Calculated properties

| crystal | space group | case | method | remark | result |
|---|---|---|---|---|---|
| Zn₄B₆O₁₂Te | I4̄3m | p-type conduction | r²SCAN + SOC | - | highest power factor over relaxation time (300 K) 18 ×10¹⁰ W/(m K² s); highest power factor over relaxation time (600 K) 18 ×10¹⁰ W/(m K² s); highest power factor over relaxation time (900 K) 15 ×10¹⁰ W/(m K² s) |
| In₄GeSb₂Te | I4̄2m | p-type conduction | r²SCAN + SOC | The undoped crystal's own electrons and holes change the coefficient by 10 μV/K or more up to 10¹⁹ per cm³ at 300 K, up to 10¹⁹ at 600 K and up to 10¹⁹ at 900 K, and the second set's often at heavier doping and lower temperature too. Those values, of which some even have their sign reversed, hang on the gap, and on giving electrons and holes the same relaxation time. r2SCAN usually makes a gap too narrow. HSE06 gives these bands a gap of 0.22 eV | highest power factor over relaxation time (with a coefficient of at least 100 microvolt per K, 600 K) 15 ×10¹⁰ W/(m K² s); highest power factor over relaxation time (with a coefficient of at least 100 microvolt per K, 900 K) 34 ×10¹⁰ W/(m K² s) |
| silver tetrathiophosphate (Ag₃PS₄) | Pmn2₁ | electrons as charge carriers | HSE06 + SOC | - | highest power factor over relaxation time (300 K) 2.0 ×10¹⁰ W/(m K² s); highest power factor over relaxation time (600 K) 5.5 ×10¹⁰ W/(m K² s); highest power factor over relaxation time (900 K) 11 ×10¹⁰ W/(m K² s) |
| RbErO₂ | R3̄m | p-type conduction | HSE06 | - | highest power factor over relaxation time (300 K) 41 ×10¹⁰ W/(m K² s); highest power factor over relaxation time (600 K) 62 ×10¹⁰ W/(m K² s); highest power factor over relaxation time (900 K) 70 ×10¹⁰ W/(m K² s) |
| rubidium trisulfide (Rb₂S₃) | Cmc2₁ | electrons as charge carriers | r²SCAN + SOC | - | highest power factor over relaxation time (300 K) 5.9 ×10¹⁰ W/(m K² s); highest power factor over relaxation time (600 K) 16 ×10¹⁰ W/(m K² s); highest power factor over relaxation time (900 K) 27 ×10¹⁰ W/(m K² s) |
| Sr₂Bi₂O₅ | Pnma | p-type conduction | HSE06 + SOC | - | highest power factor over relaxation time (300 K) 11 ×10¹⁰ W/(m K² s); highest power factor over relaxation time (600 K) 31 ×10¹⁰ W/(m K² s); highest power factor over relaxation time (900 K) 45 ×10¹⁰ W/(m K² s) |
| Sr₈Cu₃In₄N₅ | Immm | electrons as charge carriers | r²SCAN + SOC | The undoped crystal's own electrons and holes change the coefficient by 10 μV/K or more up to 10²¹ per cm³ at 300 K, up to 10²¹ at 600 K and up to 10²¹ at 900 K, and the second set's often at heavier doping and lower temperature too. Those values, of which some even have their sign reversed, hang on the overlap, and on giving electrons and holes the same relaxation time. r2SCAN can close a real gap | highest power factor over relaxation time (300 K) 1.9 ×10¹⁰ W/(m K² s); highest power factor over relaxation time (600 K) 0.26 ×10¹⁰ W/(m K² s) |
| MgGeSe₂ | P3̄m1 | electrons as charge carriers | r²SCAN + SOC | - | highest power factor over relaxation time (with a coefficient of at least 100 microvolt per K, 300 K) 15 ×10¹⁰ W/(m K² s); highest power factor over relaxation time (with a coefficient of at least 100 microvolt per K, 600 K) 70 ×10¹⁰ W/(m K² s) |
| MgZnTe₂ | Pmn2₁ | electrons as charge carriers | r²SCAN + SOC | - | highest power factor over relaxation time (with a coefficient of at least 100 microvolt per K, 300 K) 1.6 ×10¹⁰ W/(m K² s); highest power factor over relaxation time (with a coefficient of at least 100 microvolt per K, 600 K) 31 ×10¹⁰ W/(m K² s) |
| ZnBeS₂ | Pmc2₁ | electrons as charge carriers | HSE06 + SOC | - | highest power factor over relaxation time (with a coefficient of at least 100 microvolt per K, 300 K) 13 ×10¹⁰ W/(m K² s); highest power factor over relaxation time (with a coefficient of at least 100 microvolt per K, 600 K) 48 ×10¹⁰ W/(m K² s) |
| aluminium tantalate (AlTaO₄) | C2/m | electrons as charge carriers | HSE06 + SOC | - | highest power factor over relaxation time (300 K) 12 ×10¹⁰ W/(m K² s); highest power factor over relaxation time (600 K) 25 ×10¹⁰ W/(m K² s); highest power factor over relaxation time (900 K) 34 ×10¹⁰ W/(m K² s) |
| Sr5Ta4O15 | P-3m1 | electrons | HSE06 + SOC | - | highest power factor over relaxation time (300 K) 6.0 ×10¹⁰ W/(m K² s); highest power factor over relaxation time (600 K) 20 ×10¹⁰ W/(m K² s); highest power factor over relaxation time (900 K) 35 ×10¹⁰ W/(m K² s) |
| brucite (magnesium dihydroxide) | - | electrons as charge carriers | r²SCAN + SOC | - | highest power factor over relaxation time (300 K) 2.8 ×10¹⁰ W/(m K² s); highest power factor over relaxation time (600 K) 7.8 ×10¹⁰ W/(m K² s); highest power factor over relaxation time (900 K) 14 ×10¹⁰ W/(m K² s) |
| SrWO4 | P4/nbm | holes | HSE06 + SOC | - | highest power factor over relaxation time (300 K) 32 ×10¹⁰ W/(m K² s); highest power factor over relaxation time (600 K) 46 ×10¹⁰ W/(m K² s); highest power factor over relaxation time (900 K) 49 ×10¹⁰ W/(m K² s) |
| LiN3 | C2/m | electrons | r²SCAN + SOC | - | highest power factor over relaxation time (with a coefficient of at least 100 microvolt per K, 300 K) 14 ×10¹⁰ W/(m K² s) |
| Zn₂GeTe₄ | I4̄2m | p-type conduction | r²SCAN + SOC | The undoped crystal's own electrons and holes change the coefficient by 10 μV/K or more up to 10¹⁸ per cm³ at 600 K and up to 10¹⁹ at 900 K, and the second set's often at heavier doping and lower temperature too. Those values hang on the gap, and on giving electrons and holes the same relaxation time. r2SCAN usually makes a gap too narrow. HSE06 gives these bands a gap of 0.88 eV | highest power factor over relaxation time (300 K) 6.9 ×10¹⁰ W/(m K² s); highest power factor over relaxation time (600 K) 20 ×10¹⁰ W/(m K² s); highest power factor over relaxation time (900 K) 36 ×10¹⁰ W/(m K² s) |
| TiSn₂O₆ | P4₂/mnm | electrons as charge carriers | r²SCAN + SOC | - | highest power factor over relaxation time (with a coefficient of at least 100 microvolt per K, 600 K) 15 ×10¹⁰ W/(m K² s) |
| YSc(BO₃)₂ | R3̄ | p-type conduction | r²SCAN + SOC | - | highest power factor over relaxation time (300 K) 24 ×10¹⁰ W/(m K² s); highest power factor over relaxation time (600 K) 38 ×10¹⁰ W/(m K² s); highest power factor over relaxation time (900 K) 42 ×10¹⁰ W/(m K² s) |
| ZnAuF₅ | P1̄ | p-type conduction | r²SCAN + SOC | - | highest power factor over relaxation time (300 K) 16 ×10¹⁰ W/(m K² s); highest power factor over relaxation time (600 K) 29 ×10¹⁰ W/(m K² s); highest power factor over relaxation time (900 K) 34 ×10¹⁰ W/(m K² s) |
| huntite-type yttrium gallium borate | - | electrons as charge carriers | HSE06 + SOC | - | highest power factor over relaxation time (300 K) 7.4 ×10¹⁰ W/(m K² s); highest power factor over relaxation time (600 K) 19 ×10¹⁰ W/(m K² s); highest power factor over relaxation time (900 K) 26 ×10¹⁰ W/(m K² s) |
| lead tetraborate (PbB₄O₇) | Pmn2₁ | electrons as charge carriers | HSE06 + SOC | - | highest power factor over relaxation time (300 K) 3.5 ×10¹⁰ W/(m K² s); highest power factor over relaxation time (600 K) 8.6 ×10¹⁰ W/(m K² s); highest power factor over relaxation time (900 K) 12 ×10¹⁰ W/(m K² s) |
| Ba3V4O13 | C2/c | electrons | r²SCAN + SOC | The electrons are so heavy that they may hop rather than move in bands, which the calculation assumes | highest power factor over relaxation time (300 K) 1.7 ×10¹⁰ W/(m K² s); highest power factor over relaxation time (900 K) 0.84 ×10¹⁰ W/(m K² s) |
| Mg₄Se₃S | Pmn2₁ | electrons as charge carriers | HSE06 + SOC | - | highest power factor over relaxation time (600 K) 5.3 ×10¹⁰ W/(m K² s); highest power factor over relaxation time (900 K) 9.6 ×10¹⁰ W/(m K² s) |
| InAsSe3 | Cmc21 | electrons | r²SCAN + SOC | The undoped crystal's own electrons and holes change the coefficient by 10 μV/K or more up to 10¹⁸ per cm³ at 900 K, and the second set's often at heavier doping and lower temperature too. Those values hang on the gap, and on giving electrons and holes the same relaxation time. r2SCAN usually makes a gap too narrow. HSE06 gives these bands a gap of 1.12 eV | highest power factor over relaxation time (300 K) 12 ×10¹⁰ W/(m K² s); highest power factor over relaxation time (600 K) 38 ×10¹⁰ W/(m K² s); highest power factor over relaxation time (900 K) 65 ×10¹⁰ W/(m K² s) |
| orthorhombic lanthanum dititanate | Cmc2₁ | electrons as charge carriers | HSE06 + SOC | - | highest power factor over relaxation time (with a coefficient of at least 100 microvolt per K, 300 K) 5.2 ×10¹⁰ W/(m K² s) |
| scheelite-type sodium perrhenate | - | electrons as charge carriers | HSE06 + SOC | - | highest power factor over relaxation time (300 K) 7.3 ×10¹⁰ W/(m K² s); highest power factor over relaxation time (600 K) 14 ×10¹⁰ W/(m K² s); highest power factor over relaxation time (900 K) 18 ×10¹⁰ W/(m K² s) |
| Ba₂OsH₆ | Fm3̄m | p-type conduction | HSE06 + SOC | - | highest power factor over relaxation time (300 K) 6.7 ×10¹⁰ W/(m K² s); highest power factor over relaxation time (600 K) 10 ×10¹⁰ W/(m K² s); highest power factor over relaxation time (900 K) 10 ×10¹⁰ W/(m K² s) |
| calcium metagermanate perovskite | Pnma | electrons as charge carriers | r²SCAN + SOC | - | highest power factor over relaxation time (300 K) 3.0 ×10¹⁰ W/(m K² s); highest power factor over relaxation time (600 K) 8.4 ×10¹⁰ W/(m K² s); highest power factor over relaxation time (900 K) 15 ×10¹⁰ W/(m K² s) |
| gamma-PdCl2 | P21/c | holes | HSE06 + SOC | - | highest power factor over relaxation time (300 K) 7.4 ×10¹⁰ W/(m K² s); highest power factor over relaxation time (600 K) 23 ×10¹⁰ W/(m K² s); highest power factor over relaxation time (900 K) 34 ×10¹⁰ W/(m K² s) |
| Ca₂GeSe₃ | Immm | p-type conduction | HSE06 + SOC | - | highest power factor over relaxation time (300 K) 55 ×10¹⁰ W/(m K² s); highest power factor over relaxation time (600 K) 87 ×10¹⁰ W/(m K² s); highest power factor over relaxation time (900 K) 100 ×10¹⁰ W/(m K² s) |
| Sr₆Te₃SeS₂ | C2/m | electrons as charge carriers | r²SCAN + SOC | - | highest power factor over relaxation time (300 K) 10 ×10¹⁰ W/(m K² s); highest power factor over relaxation time (600 K) 27 ×10¹⁰ W/(m K² s); highest power factor over relaxation time (900 K) 46 ×10¹⁰ W/(m K² s) |
| monazite-type calcium selenate | - | p-type conduction | HSE06 + SOC | The holes are so heavy that they may hop rather than move in bands, which the calculation assumes | highest power factor over relaxation time (300 K) 8.5 ×10¹⁰ W/(m K² s); highest power factor over relaxation time (600 K) 11 ×10¹⁰ W/(m K² s); highest power factor over relaxation time (900 K) 11 ×10¹⁰ W/(m K² s) |